DFT results

[HSE06] α-aluminum(III) oxide (R-3c, No. 167), Ca–Ca defect pair (Ca_Al–Ca_Al) (remark: the host may rearrange around Ca_Al–Ca_Al(+2); shallow levels aren't counted): highest stable q = 2 e
[HSE06] c-boron nitride, interstitial H (H_i) (remark: shallow levels aren't counted): highest stable q = 1 e, q_min (most negative stable charge) = -1 e
[HSE06] β-gallium sesquioxide, S–vacancy defect pair (S_O–V_O) (remark: S_O–v_O(+6) may not be converged; the host may rearrange around S_O–v_O(+6); shallow levels aren't counted): highest stable q = 6 e
[HSE06] 4H-SiC (P63mc), B on C's site next to Cl on C's site (remark: shallow levels aren't counted): highest stable q = 2 e, q_min (most negative stable charge) = -2 e
[HSE06] zinc-blende GaAs (F-43m), N on As's site next to S on As's site (remark: shallow levels aren't counted): highest stable q = 1 e
[HSE06] m-hafnium(IV) oxide, N–Sc defect pair (N_O–Sc_Hf) (remark: N_O–Sc_Hf(+4) has rearranged away from the named sites; shallow levels aren't counted): highest stable q = 4 e
[HSE06] monoclinic zirconium(IV) oxide, Hf–O defect pair (Hf_Zr–O_i) (remark: shallow levels aren't counted): highest stable q = 2 e, q_min (most negative stable charge) = -2 e
[HSE06] bixbyite diindium trioxide (Ia-3, No. 206), Hf–Mg defect pair (Hf_In–Mg_In) (remark: shallow levels aren't counted): highest stable q = 1 e, q_min (most negative stable charge) = 0 e
[HSE06] rutile tin(IV) oxide, Al–F defect pair (Al_Sn–F_O) (remark: shallow levels aren't counted): highest stable q = 1 e, q_min (most negative stable charge) = 0 e
[HSE06] aluminium nitride (AlN), Hf–Ti defect pair (Hf_Al–Ti_Al) (remark: shallow levels aren't counted): highest stable q = 2 e, q_min (most negative stable charge) = -1 e
[HSE06] ZrSiO4 (I41/amd), F on O's site next to a vacancy of O (remark: shallow levels aren't counted): highest stable q = 3 e, q_min (most negative stable charge) = -2 e
[HSE06] magnesium monoxide (MgO), Li–vacancy defect pair (Li_Mg–V_O) (remark: shallow levels aren't counted): highest stable q = 1 e, q_min (most negative stable charge) = -1 e
[HSE06] cubic scandium sesquioxide, Zr–H defect pair (Zr_Sc–H_i) (remark: shallow levels aren't counted): highest stable q = 2 e, q_min (most negative stable charge) = -2 e
[HSE06] cubic zinc monosulfide, Na–H defect pair (Na_Zn–H_i) (remark: shallow levels aren't counted): highest stable q = 0 e, q_min (most negative stable charge) = -2 e
[HSE06] low quartz (silicon(IV) oxide), N–F defect pair (N_O–F_i) (remark: N_O–F_i can rearrange into a lower defect; shallow levels aren't counted): highest stable q = 1 e, q_min (most negative stable charge) = -2 e
[HSE06] tetragonal hafnium(IV) silicate (HfSiO4) (I41/amd, No. 141), La–Si defect pair (La_Hf–Si_Hf) (remark: shallow levels aren't counted): highest stable q = 2 e, q_min (most negative stable charge) = -3 e
[HSE06] indium monophosphide (InP), Cd–Cd defect pair (Cd_In–Cd_In) (remark: the host may rearrange around Cd_In–Cd_In(+1); shallow levels aren't counted): highest stable q = 1 e
[HSE06] HfZrO4 (Pc), Sr on Hf's site next to Y on Hf's site, an ordered alloy (remark: the host may rearrange around Sr_Hf–Y_Hf(+2); shallow levels aren't counted): highest stable q = 2 e
[HSE06] tetragonal strontium titanium trioxide, Ti vacancy (V_Ti) (remark: sensitive to the host's soft mode; the perfect host can distort, which the reference lacks; the host may rearrange around v_Ti(0); v_Ti can rearrange into a lower defect; shallow levels aren't counted): highest stable q = 0 e
[HSE06] zinc monoselenide (ZnSe), Cl–vacancy defect pair (Cl_Se–V_Se) (remark: shallow levels aren't counted): highest stable q = 3 e
[HSE06] diamond cubic Si (Fd-3m), B on Si's site next to interstitial Mn (remark: shallow levels aren't counted): highest stable q = 1 e, q_min (most negative stable charge) = 0 e